Q: What does rVV10 give for triclinic Cl1 F1 Pt1 Te1 [P-1, #2]?
A: The cell volume V is 170.9 Å³ and the number of atoms in the cell is 8.

Task: estimate the LDA result for hexagonal Se1 Ti2 [P63/mmc, #194].
Answer: cell volume V 99.19 Å³ and number of atoms in the cell 6

Task: estimate the r2SCAN result for trigonal Ba1 Si1 Sn1 Sr1 Zn2 [P3m1, #156].
Answer: cell volume V 166.3 Å³ and number of atoms in the cell 6

Task: estimate the WC result for monoclinic S1 Se4 Sn5 [C2/m, #12].
Answer: cell volume V (20 atoms) 514.1 Å³

Task: estimate the r2SCAN result for Pb2CdWO6 [R3].
Answer: cell volume V (hexagonal axes) 425.1 Å³ and number of formula units Z 3

Task: estimate the r2SCAN result for La3Ni3Sn [P63/m].
Answer: cell volume V 343.4 Å³ and number of atoms in the cell 14

Q: What does TPSS give for YMo2Al4 [I4/mmm]?
A: The cell volume V (14 atoms) is 240.4 Å³ and the volume per atom is 17.17 Å³.

Q: What does r2SCAN give for InTe-II?
A: The cell volume V is 241.6 Å³ and the number of formula units Z is 4.